Compound & Space group & System & lab value & Method & Remark & Result \\
\hline
glassy SiBC:H (24 at.% Si, 13 at.% B, 57 at.% C and 6 at.% H, density 2.002 g/cm³) & - & - & - & r2SCAN+rVV10 & a learned potential made the glass; this method failed its lab check; its conductivities tend to be low & Allen-Feldman thermal conductivity at 300 K 0.898 W/(m K); thermal diffusivity at 300 K 0.535 mm²/s \\
WY3O7 & C2221 & - & - & r2SCAN+U shifted to the HSE06 gap & - & computed onset above band gap 0.69 eV; onset of direct absorption at 10 per μm 4.14 eV; direct absorption at 589 nm 2.7 per μm; efficiency of an ideal solar cell 0.5 μm thick by direct absorption 7.2 % \\
face-centered cubic Ag(100)/trigonal Mg3Sb2(10-11) interface & - & - & - & r2SCAN+rVV10 & this method failed a lab check: work of separation & work of separation 1.03 J/m² \\
AgNaRbSb & P21/m & - & - & r2SCAN+rVV10 & - & energy above hull 7 meV/atom; cohesive energy 2.42 eV/atom; density 4.53 g/cm³; formation energy with spin-orbit coupling -0.440 eV/atom \\
AlScYN3 & P3m1 & +1% uniaxial strain along [0001] & - & HSE06 & - & computed smallest direct gap 2.544 eV \\
RhMn2Te6 & P-31m & - & - & r2SCAN+rVV10 & - & log moment slope with log volume 0.66; hydrostatic bulk modulus 36.8 GPa \\
Na2BeB2O5 & C2/c & electrons & - & HSE06 + spin-orbit coupling & - & Seebeck coefficient at 300 K (doping 1e+18 per cm³) -419 μV/K; Seebeck coefficient at 300 K (doping 1e+19 per cm³) -227 μV/K; Seebeck coefficient at 300 K (doping 1e+20 per cm³) -76 μV/K \\
VNi2Te3 & P21/m & - & - & r2SCAN+rVV10 & - & states at the Fermi level per eV per atom of its element (Ni 3d) 0.51; states at the Fermi level per eV per atom of its element (V 3d) 0.45; states at the Fermi level per eV per atom of its element (Te 5s) 0.006; states at the Fermi level per eV per atom of its element (Te 5p) 0.29 \\
SnSr2S3 & Immm & electrons as charge carriers & - & r2SCAN + spin-orbit coupling & - & Seebeck coefficient at 300 K (doping 1e+18 per cm³) -526 μV/K; Seebeck coefficient at 300 K (doping 1e+19 per cm³) -330 μV/K; Seebeck coefficient at 300 K (doping 1e+20 per cm³) -149 μV/K; Seebeck coefficient at 300 K (doping 1e+21 per cm³) -44 μV/K \\
HgSe & C2/c & - & HgSe (F-43m): cohesive energy 344 kJ/mol (heats of formation); HgSe (cubic, F-43m): density 8.21 g/cm³ (298 K) & r2SCAN+rVV10 & - & density 8.67 g/cm³; cohesive energy 1.94 eV/atom \\
Sb3AsS6 & P21/m & recoil-free γ-ray resonance absorption by antimony-121 & - & r2SCAN+rVV10 & - & mean isomer shift against InSb -6.31 mm/s \\
FeZr3Sc3Sb2 & P-62m & - & - & r2SCAN & - & mean Bader charge (Sc) 1.40 e; mean Bader charge (Zr) 0.77 e; mean Bader charge (Fe) -2.54 e; mean Bader charge (Sb) -1.99 e \\